First-principles data

CeO4Th (P4/mmm, No. 123) was studied in HSE06, where its calculated direct gap E_g^dir equals 3.37 eV.
When CaPo (Fm-3m) is measured, the density is 6.04 g/cm³ (halite type). Within HSE06, CaPo (Fm-3m) is found to have a calculated direct gap E_g^dir of 2.41 eV, a calculated band gap with SOC of 1.26 eV, a density of 5.92 g/cm3 and an energy relative to competing phases of -453 meV atom⁻¹.